Task: estimate the SevenNet-0 (machine-learned potential) result for orthorhombic CdCu₂HfSe₄ (No. 39).
Answer: V/N 25 Å³ per atom

Task: estimate the DFT-r2SCAN result for a random mixed crystal of Ca₀.₂₅Ce₀.₇₅Rh₂ (No. 227).
Answer: V/N 18 Å³ per atom

Task: estimate the OFR2 result for orthorhombic Au₃GaLa₂ (No. 25).
Answer: V/N 23 Å³ per atom

Task: estimate the PET-OMAD-S+D3(BJ) (machine-learned potential) result for triclinic HInSe (No. 2) (remark: doubtful: it relaxed to a cell whose proportions differ from the given one's by over 8%).
Answer: V/N 22 Å³ per atom

Q: What does N12 give for rhombohedral Ag₂LaZn (No. 166)?
A: The V/N is 22 Å³ per atom.

Task: estimate the DFT-r2SCAN result for hexagonal B₆BrCs₃H₁₂Se₄ (No. 186).
Answer: V/N 17 Å³ per atom

Task: estimate the DFT-r2SCAN result for hexagonal Cs₂Ge₃O₉Zr (No. 176).
Answer: V/N 17 Å³ per atom

Task: estimate the PBEsol+SOC result for TaAu3 (Pmmm).
Answer: V/N 17 Å³ per atom